We ran PET-OMat-S (machine-learned potential) on CsCuS [Cmcm] and found that its unit cell volume (12 atoms) is 413.5 Å³.

When CdMgAl3GaO8 [R3m] is calculated with DFT-PBEsol, the volume of the conventional unit cell (hexagonal axes) is 430.3 Å³ and the number of atoms in the cell is 42.

When ZrMo2O5 [P1] is calculated with DFT-r2SCAN, the cell volume V is 948.8 Å³, the number of atoms in the cell is 80 and the volume per atom is 11.86 Å³.

We ran MACE-MPA-0 (machine-learned potential) on NaTaO3 [R3c] and found that its conventional cell volume (hexagonal axes) is 367.6 Å³ and its number of atoms in the cell is 30.

We ran DFT-PBEsol on SnSi3Ge4 [I-42m] and found that its unit cell volume is 730.1 Å³ and its number of formula units Z is 4.

When β-GaS [P63/mmc] is calculated with DFT-PBE, the unit-cell volume is 202.9 Å³ and the number of atoms in the cell is 8.

We ran DFT-PBEsol on Co4Al3 [I4/mmm] and found that its cell volume is 164.8 Å³ and its number of formula units Z is 2.

We ran SevenNet-l3i5 (machine-learned potential) on CaMnO3 [Pnma] (remark: not the ground state) and found that its volume of the unit cell is 218.3 Å³ and its number of formula units Z is 4.

When NaLiSr8Si2S8 [C2] is calculated with r2SCANh, the volume of the conventional unit cell is 2132 Å³ and the number of formula units Z is 4.

We ran PBE+D3(BJ) on CuCl2 [P4/mmm] and found that its volume of the conventional unit cell (3 atoms) is 74.92 Å³ and its volume per atom is 24.97 Å³.

We ran DFT-r2SCAN on RuAl6 [Cmcm] and found that its cell volume (28 atoms) is 434.3 Å³.

When NbCu3 [Fm-3m] is calculated with LAK, the cell volume (16 atoms) is 222.3 Å³.

We ran SevenNet-0 (machine-learned potential) on VAl2Fe [I-4m2] and found that its volume of the unit cell (8 atoms) is 103.9 Å³.

We ran DFT-r2SCAN on SrB2O4 [Pbcn] and found that its cell volume V (Z = 4) is 344.1 Å³.

When ordered Mg0.5Zn0.5O [I41/amd] is calculated with DFT-PBEsol, the unit-cell volume is 152.8 Å³ and the number of atoms in the cell is 16.

When PtAgRu6 [P2/m] is calculated with DFT-r2SCAN, the unit-cell volume is 113.4 Å³ and the number of atoms in the cell is 8.